{"formula": "orthorhombic MgB4", "sg": "Pnma, #62", "xc": "r2SCAN", "unit cell volume [Å³]": 177.7, "number of formula units Z": 4}
{"formula": "Ba2SiSSe3", "sg": "P21/m", "xc": "HSE06", "cell volume V [Å³]": 425.0, "number of atoms in the cell": 14, "volume per atom [Å³]": 30.36}
{"formula": "orthorhombic IrBe2", "sg": "Fddd, #70", "xc": "r2SCAN+rVV10", "volume of the unit cell (24 atoms) [Å³]": 241.4}
{"formula": "orthorhombic Hf2Ni8AsP3", "sg": "Amm2, #38", "xc": "PBEsol", "cell volume (28 atoms) [Å³]": 337.4}
{"formula": "hexagonal C", "sg": "P6_3/mmc, #194", "xc": "r2SCAN+rVV10", "volume of the unit cell [Å³]": 106.8, "number of atoms in the cell": 12}
{"formula": "orthorhombic PrMn5Sn", "sg": "Pnma, #62", "xc": "PBE", "cell volume (28 atoms) [Å³]": 460.9}
{"formula": "tetragonal Tl5Br4I", "sg": "I4/mmm, #139", "xc": "r2SCAN", "volume of the unit cell (20 atoms) [Å³]": 773.7}
{"formula": "monoclinic ZnMoO4", "xc": "rev-vdW-DF2", "volume of the conventional unit cell (Z = 2) [Å³]": 132.5}
{"formula": "3R-WS2", "sg": "R3m", "xc": "LDA", "unit cell volume (hexagonal axes, 9 atoms) [Å³]": 152.0, "volume per atom [Å³]": 16.89}
{"formula": "monoclinic RbK2GeSe3", "sg": "C2/m, #12", "xc": "r2SCAN+rVV10", "cell volume [Å³]": 896.8, "number of atoms in the cell": 28}
{"formula": "orthorhombic Cd5S2Te3", "sg": "Imm2, #44", "xc": "N12", "unit cell volume [Å³]": 606.4, "number of formula units Z": 2}
{"formula": "HfZrO4", "sg": "I4_1/a, #88", "xc": "r2SCAN", "unit cell volume (24 atoms) [Å³]": 268.8}
{"formula": "FeIr3", "sg": "I4/mmm", "xc": "r2SCAN", "unit cell volume [Å³]": 110.3, "number of formula units Z": 2}
{"formula": "monoclinic KSbO2", "sg": "C2/c, #15", "xc": "r2SCAN+rVV10", "volume of the unit cell [Å³]": 289.6, "number of atoms in the cell": 16}
{"formula": "tetragonal Pd2AgSn", "sg": "P4/mmm, #123", "xc": "r2SCAN", "remark": "doubtful: it relaxed to a cell whose proportions differ from the given one's by over 8%", "unit cell volume [Å³]": 67.52, "number of formula units Z": 1, "volume per atom [Å³]": 16.88}
{"formula": "tetragonal BaS3", "sg": "P-42_1m, #113", "xc": "PBEsol", "unit cell volume (8 atoms) [Å³]": 188.9}
{"formula": "Sr2Rh3Ni6", "sg": "R-3c", "xc": "PBE", "cell volume (hexagonal axes, 66 atoms) [Å³]": 1092}
{"formula": "rhombohedral CoGa2VTe6", "sg": "R-3m, #166", "xc": "r2SCAN+rVV10", "unit cell volume (hexagonal axes) [Å³]": 814.8, "number of formula units Z": 3}
{"formula": "tetragonal Zn5S3Se2", "sg": "I-4m2, #119", "xc": "r2SCAN", "unit-cell volume (20 atoms) [Å³]": 415.3, "volume per atom [Å³]": 20.77}
{"formula": "hexagonal Ba6PbSn2", "sg": "P-62m, #189", "xc": "r2SCAN+rVV10", "volume of the conventional unit cell (9 atoms) [Å³]": 393.1}
{"formula": "monoclinic Na2SnSe3", "sg": "Cc, #9", "xc": "r2SCAN+rVV10", "volume of the unit cell [Å³]": 720.2, "number of formula units Z": 4, "volume per atom [Å³]": 30.01}
{"formula": "orthorhombic Pb4SSe3", "sg": "Pmmm, #47", "xc": "PBE", "unit cell volume [Å³]": 234.5, "number of atoms in the cell": 8}
{"formula": "Cs2LiCeBr6 elpasolite", "xc": "r2SCAN+U", "volume of the unit cell [Å³]": 1434, "number of formula units Z": 4, "volume per atom [Å³]": 35.84}
{"formula": "orthorhombic LiPb", "sg": "Fdd2, #43", "xc": "PBEsol", "volume of the unit cell (Z = 16) [Å³]": 734.8}